Task: estimate the r2SCAN+U shifted to the HSE06 gap result for FeMoO6Sb (P4_2nm).
Answer: calculated absorption onset relative to the band gap 0.67 eV, optical absorption edge at 10 μm⁻¹ (direct transitions only) 2.38 eV, linear absorption coefficient (direct transitions, 589 nm) 2.2 per μm and ideal solar conversion efficiency of a 0.5 micron thick PV cell without phonon-assisted absorption 18.9 %

Q: What does r2SCAN+U shifted to the HSE06 gap give for Co2O7V2 (C2/m)?
A: The calculated absorption onset relative to the band gap is 0.20 eV, the optical absorption edge at 10 μm⁻¹ (direct transitions only) is 2.99 eV, the linear absorption coefficient (direct transitions, 589 nm) is 0.00 per μm and the ideal solar conversion efficiency of a 0.5 micron thick PV cell without phonon-assisted absorption is 7.1 %.

Task: estimate the r2SCAN+rVV10 shifted to the HSE06 gap result for BaAg2GeSe3S (P1).
Answer: calculated absorption onset relative to the band gap 1.28 eV, optical absorption edge at 10 μm⁻¹ (direct transitions only) 3.05 eV, linear absorption coefficient (direct transitions, 589 nm) 0.49 per μm and ideal solar conversion efficiency of a 0.5 micron thick PV cell without phonon-assisted absorption 10.8 %

Task: estimate the r2SCAN+rVV10 shifted to the HSE06 gap result for BiCl6CuTl2 (I4mm).
Answer: calculated absorption onset relative to the band gap 0.97 eV, optical absorption edge at 10 μm⁻¹ (direct transitions only) 3.08 eV, linear absorption coefficient (direct transitions, 589 nm) 0.00 per μm and ideal solar conversion efficiency of a 0.5 micron thick PV cell without phonon-assisted absorption 2.7 %

Task: estimate the r2SCAN+rVV10 shifted to the HSE06 gap result for AlAs2Cs2Li (Ibam).
Answer: calculated absorption onset relative to the band gap 0.22 eV, optical absorption edge at 10 μm⁻¹ (direct transitions only) 2.91 eV, linear absorption coefficient (direct transitions, 589 nm) 0.00 per μm and ideal solar conversion efficiency of a 0.5 micron thick PV cell without phonon-assisted absorption 12.8 %

Task: estimate the r2SCAN+rVV10 shifted to the HSE06 gap result for CI2Lu2 (R-3m).
Answer: calculated absorption onset relative to the band gap 0.68 eV, optical absorption edge at 10 μm⁻¹ (direct transitions only) 1.81 eV, linear absorption coefficient (direct transitions, 589 nm) 20 per μm and ideal solar conversion efficiency of a 0.5 micron thick PV cell without phonon-assisted absorption 14.7 %

Task: estimate the r2SCAN+rVV10 shifted to the HSE06 gap result for CsS4Sb2 (P-1).
Answer: calculated absorption onset relative to the band gap 0.51 eV, optical absorption edge at 10 μm⁻¹ (direct transitions only) 2.74 eV, linear absorption coefficient (direct transitions, 589 nm) 0.00 per μm and ideal solar conversion efficiency of a 0.5 micron thick PV cell without phonon-assisted absorption 11.0 %

Q: What does r2SCAN+U+rVV10 shifted to the HSE06 gap give for Br6CsInV (P312)?
A: The calculated absorption onset relative to the band gap is 0.20 eV, the optical absorption edge at 10 μm⁻¹ (direct transitions only) is 2.91 eV, the linear absorption coefficient (direct transitions, 589 nm) is 0.00 per μm and the ideal solar conversion efficiency of a 0.5 micron thick PV cell without phonon-assisted absorption is 4.6 %.

Task: estimate the r2SCAN+rVV10 shifted to the HSE06 gap result for Se4SiSn2 (P2_1/c).
Answer: calculated absorption onset relative to the band gap 0.33 eV, optical absorption edge at 10 μm⁻¹ (direct transitions only) 2.55 eV, linear absorption coefficient (direct transitions, 589 nm) 0.75 per μm and ideal solar conversion efficiency of a 0.5 micron thick PV cell without phonon-assisted absorption 16.9 %

Task: estimate the r2SCAN shifted to the HSE06 gap result for GeSi15 (P1).
Answer: calculated absorption onset relative to the band gap 1.85 eV, optical absorption edge at 10 μm⁻¹ (direct transitions only) 3.19 eV, linear absorption coefficient (direct transitions, 589 nm) 0.073 per μm and ideal solar conversion efficiency of a 0.5 micron thick PV cell without phonon-assisted absorption 3.3 %

Task: estimate the r2SCAN shifted to the HSE06 gap result for CdSSeZn (P3m1).
Answer: calculated absorption onset relative to the band gap 0.07 eV, optical absorption edge at 10 μm⁻¹ (direct transitions only) 3.64 eV, linear absorption coefficient (direct transitions, 589 nm) 2.2 per μm and ideal solar conversion efficiency of a 0.5 micron thick PV cell without phonon-assisted absorption 25.4 %

Task: estimate the r2SCAN shifted to the HSE06 gap result for IrSe2 (Pnma).
Answer: calculated absorption onset relative to the band gap 0.42 eV, optical absorption edge at 10 μm⁻¹ (direct transitions only) 1.68 eV, linear absorption coefficient (direct transitions, 589 nm) 33 per μm and ideal solar conversion efficiency of a 0.5 micron thick PV cell without phonon-assisted absorption 16.5 %

Task: estimate the r2SCAN shifted to the HSE06 gap result for GaLa2NaS5 (Cmc2_1).
Answer: calculated absorption onset relative to the band gap 0.39 eV, optical absorption edge at 10 μm⁻¹ (direct transitions only) 3.70 eV, linear absorption coefficient (direct transitions, 589 nm) 0.00 per μm and ideal solar conversion efficiency of a 0.5 micron thick PV cell without phonon-assisted absorption 11.0 %

Q: What does r2SCAN shifted to the HSE06 gap give for PRhSb (P2_1/c)?
A: The calculated absorption onset relative to the band gap is 0.13 eV, the optical absorption edge at 10 μm⁻¹ (direct transitions only) is 1.37 eV, the linear absorption coefficient (direct transitions, 589 nm) is 32 per μm and the ideal solar conversion efficiency of a 0.5 micron thick PV cell without phonon-assisted absorption is 21.1 %.

Q: What does r2SCAN+rVV10 shifted to the HSE06 gap give for Cl4I2PdTl2 (C2/m)?
A: The calculated absorption onset relative to the band gap is 0.02 eV, the optical absorption edge at 10 μm⁻¹ (direct transitions only) is 1.22 eV and the ideal solar conversion efficiency of a 0.5 micron thick PV cell without phonon-assisted absorption is 32.9 %.

Q: What does r2SCAN shifted to the HSE06 gap + SOC give for Pb3Te2At2 (C2/m)?
A: The calculated absorption onset relative to the band gap is 0.07 eV, the optical absorption edge at 10 μm⁻¹ (direct transitions only) is 1.36 eV, the linear absorption coefficient (direct transitions, 589 nm) is 60 per μm and the ideal solar conversion efficiency of a 0.5 micron thick PV cell without phonon-assisted absorption is 19.6 %.